Computed values

r²SCAN run on MnNi₂Rh in I-4m2, No. 119 finished: ΔE_hull = 59 meV atom⁻¹, cohesive energy = 4.65 eV per atom, D(E_F) = 1.01 per eV per atom, bare electronic specific heat coefficient γ = 9.52 mJ/(mol K²), density ρ = 9.47 g/cm³
r²SCAN run on ZrCo₆Ge₆ in Immm, No. 71 finished: ΔE_hull = 63 meV atom⁻¹, cohesive energy = 4.59 eV per atom, D(E_F) = 0.55 per eV per atom, bare electronic specific heat coefficient γ = 16.9 mJ/(mol K²), density ρ = 8.72 g/cm³; vs measured: ZrCo6Ge6 (P6/mmm): density = 8.45 g/cm³
r2SCAN+rVV10 run on La₄PdSe₃ in P2/c, No. 13 finished: ΔE_hull = 45 meV atom⁻¹, cohesive energy = 5.55 eV per atom, D(E_F) = 0.52 per eV per atom, bare electronic specific heat coefficient γ = 9.84 mJ/(mol K²), density ρ = 6.61 g/cm³
r2SCAN+U run on Sr₄Ca₄Mn₇FeO₂₄ in Cm, No. 8 finished: ΔE_hull = 43 meV atom⁻¹, D(E_F) = 0.05 per eV per atom, bare electronic specific heat coefficient γ = 4.4 mJ/(mol K²), density ρ = 5.16 g/cm³